First-principles data

[DFT (r2SCAN)] TaRhCo₄ [F4̄3m, no. 216]: total magnetization per formula unit = 7.22 Bohr magnetons
[DFT (r2SCAN)] MoBiF₆ [R3̄, no. 148]: total magnetization per formula unit = 3.00 Bohr magnetons
[r²SCAN+rVV10] OsInGaAl [Pmn2₁, no. 31]: total magnetization per formula unit = 0.00 Bohr magnetons
[DFT (r2SCAN)] UTcS₃ [Pnma, no. 62]: total magnetization per formula unit = 1.0 Bohr magnetons
[DFT-PBE] CaNiF3 [Pm-3m] (remark: another spin order may be lower): total magnetization per formula unit = 1.25 Bohr magnetons
[DFT (r2SCAN)] Co₂Si [Fm3̄m, no. 225] (remark: other calculations of this phase find no net moment): total magnetization per formula unit = 0.89 Bohr magnetons
[DFT (r2SCAN)] Pd₃CuZn₅ [P3̄1m, no. 162]: total magnetization per formula unit = 0.00 Bohr magnetons
[DFT-PBE] Ca₃Cd₄ [I4/mmm, no. 139]: total magnetization per formula unit = 0.00 Bohr magnetons
[DFT-PBE] GeSi₂Se₄S₂ [Fdd2, no. 43]: total magnetization per formula unit = 0.00 Bohr magnetons
[hybrid DFT (HSE06)] LaPr₇Ni₈Bi₈ [F4̄3m, no. 216] (remark: 4f moments left out): total magnetization per formula unit = 0.00 Bohr magnetons
[hybrid DFT (HSE06)] Ca₂Ga₂O₅ [Ima2, no. 46]: total magnetization per formula unit = 0.00 Bohr magnetons
[DFT (r2SCAN)] Ni₂AlGe₃ [C222₁, no. 20]: total magnetization per formula unit = 0.00 Bohr magnetons